First-principles data

LaMgSn2 (space group #121); r2SCAN; colour CIELAB (L*): 81; colour CIELAB (a*): 0.00; colour CIELAB (b*): 1; colour CIELAB (C*): 1
Sc4PdGa3 (space group #123); r2SCAN; states at the Fermi level per eV per atom of its element (Sc 3d): 0.48; states at the Fermi level per eV per atom of its element (Pd 4d): 0.17; states at the Fermi level per eV per atom of its element (Ga 4s): 0.041; states at the Fermi level per eV per atom of its element (Ga 4p): 0.17
Zn2P2S6 (space group #12), N_{S}, 8j position, fractional coordinates 0.25, 0.33, 0.25, at the defect's most favourable allowed chemical potentials; r2SCAN+rVV10 with HSE06 band edges (remark: further charges may be stable); formation energy with Fermi level at valence band top (charge +1): 2.29 eV; formation energy with Fermi level at valence band top (charge -1): 3.33 eV
moctezumite (PbUTe2O8); r2SCAN+rVV10; field gradient Vzz (Pb): -23.0 ×10²¹ V/m²; field gradient's asymmetry (Pb): 0.63; field gradient Vzz (U): 71.8 ×10²¹ V/m²; field gradient's asymmetry (U): 0.75
Ca(NH2SO3)2·4H2O (space group #15); r2SCAN+rVV10; distance to the next valence band: 0.00 eV
K2HgSnS4 (space group #5); r2SCAN+rVV10; mean Bader charge (K): 0.83 e; mean Bader charge (Hg): 0.58 e; mean Bader charge (Sn): 1.56 e; mean Bader charge (S): -0.95 e
BaAg2SnO4 (space group I222); HSE06; lowest optical phonon at the zone centre (negative if imaginary): 49.74 cm⁻¹
Ca4OS3 (space group Pmn21), +2.4% shear strain between [100] and [010]; r2SCAN; computed smallest direct gap: 3.362 eV
ScCo4Sn2Ge4 (space group #121); r2SCAN; permittivity at 633 nm (ε1): 13; permittivity at 633 nm (ε2): 24
Tl2Mn3S6 (space group #12); r2SCAN; band centre from the Fermi level (filled shells, S 3p): -3.46 eV
Sc4Ir2Pt (space group #166); LDA (remark: doubtful: it includes the strain energy of another functional's geometry); formation energy: -0.99 eV per atom
Sb4Te3 (space group #166); r2SCAN+rVV10; reflectance (450 nm): 75 %; reflectance (550 nm): 71 %; reflectance (633 nm): 72 %; reflectance (650 nm): 72 %